ScNi$_{2}$Si$_{3}$ in I4/mmm by r²SCAN => unit-cell volume (Z = 4) 336.7 Å³
magnesium telluride in F$\bar{4}$3m by HSE06+D3 => unit-cell volume 256.7 Å³, number of formula units Z 4, volume per atom 32.09 Å³
RuCuAl$_{4}$ in P4/mmm by SevenNet-l3i5 (machine-learned potential) => unit-cell volume (Z = 1) 100.5 Å³
silver aluminium sulfide in R$\bar{3}$m by r²SCAN => unit-cell volume (hexagonal axes, Z = 3) 235.9 Å³
SrMoAsO$_{6}$ in P312 by PET-OMat-S (machine-learned potential) => unit-cell volume 125.4 Å³, number of atoms in the cell 9
InAlSb$_{2}$ in Cm by r²SCAN => unit-cell volume 204.5 Å³, number of formula units Z 2
wurtzite zinc sulphide by PBEsol => unit-cell volume 77.00 Å³, number of atoms in the cell 4
CaSiGeO$_{5}$ in C2/c by rigid-ion Morse (force field) => unit-cell volume (32 atoms) 355.8 Å³
Ba9La2S12 in C2/m by r2SCAN+rVV10 => unit-cell volume (Z = 2) 1489 Å³
C$_{4}$H$_{9}$NO$_{3}$ in P2$_{1}$2$_{1}$2$_{1}$ by r2SCAN+rVV10 => unit-cell volume (Z = 4) 553.5 Å³
AgSc$_{4}$AlSe$_{8}$ in P$\bar{4}$2m by CAM-B3LYP => unit-cell volume 424.2 Å³, number of atoms in the cell 14
Na$_{2}$Pt$_{3}$P in P4$_{3}$32 by r²SCAN => unit-cell volume (Z = 4) 387.6 Å³
Hf6ON in R-3 by r2SCAN+rVV10 => unit-cell volume (hexagonal axes) 409.9 Å³, number of atoms in the cell 24, volume per atom 17.08 Å³
Y$_{2}$AlAg in Fm$\bar{3}$m by r2SCAN+SOC => unit-cell volume 385.4 Å³, number of formula units Z 4
Sr$_{5}$Ca$_{3}$Co$_{6}$Fe$_{2}$O$_{24}$ in P1 by r2SCAN+U => unit-cell volume 446.8 Å³, number of formula units Z 1, volume per atom 11.17 Å³
B1 lead(II) selenide by r2SCAN+rVV10 => unit-cell volume 232.4 Å³, number of formula units Z 4, volume per atom 29.04 Å³
NbV$_{4}$Au$_{5}$ in P4/mmm by PET-OMat-S (machine-learned potential) => unit-cell volume 161.5 Å³, number of formula units Z 1
In2Al2N3As in Cmm2 by MS2 => unit-cell volume 245.8 Å³, number of formula units Z 2
HgSn(BO$_{3}$)$_{2}$ in R$\bar{3}$ by HSE06 => unit-cell volume (hexagonal axes, Z = 3) 331.2 Å³
Hf$_{6}$N$_{2}$O in P$\bar{3}$1m by HISS => unit-cell volume (Z = 1) 137.4 Å³, volume per atom 15.27 Å³
MgCd$_{4}$Te$_{5}$ in I$\bar{4}$ by r2SCAN+rVV10 => unit-cell volume 687.6 Å³, number of atoms in the cell 20
GaB$_{3}$N$_{2}$As$_{2}$ in Pmm2 by HSE06+D3 => unit-cell volume (8 atoms) 118.9 Å³
ZnGa2SnN4 in Pm by PBEsol => unit-cell volume (8 atoms) 99.10 Å³, volume per atom 12.39 Å³
Sr-åkermanite (strontium magnesium disilicate) by r²SCAN => unit-cell volume 331.4 Å³, number of formula units Z 2, volume per atom 13.81 Å³
CoNi$_{3}$Cu$_{2}$ in P2/m by HSE06 (remark: doubtful) => unit-cell volume (Z = 1) 71.29 Å³
CrSn3P4 in P-1 by r2SCAN+rVV10 => unit-cell volume 1600 Å³, number of formula units Z 10
antimony(III) telluride in R$\bar{3}$m by LDA => unit-cell volume (hexagonal axes, 30 atoms) 922.3 Å³
MgZr$_{5}$V$_{4}$F$_{30}$ in P$\bar{1}$ by r2SCAN+U => unit-cell volume 655.6 Å³, number of formula units Z 1
SbAsTe3 in Cm by r2SCAN+D3(BJ) => unit-cell volume 627.4 Å³, number of formula units Z 4, volume per atom 31.37 Å³
Hf5Te4Se4 in C2/m by PBEsol => unit-cell volume (26 atoms) 639.4 Å³, volume per atom 24.59 Å³
MgHf$_{4}$N$_{5}$ in I4/m by r²SCAN => unit-cell volume 226.4 Å³, number of formula units Z 2
MgHfN$_{2}$ in Pnma by r²SCAN => unit-cell volume (16 atoms) 206.4 Å³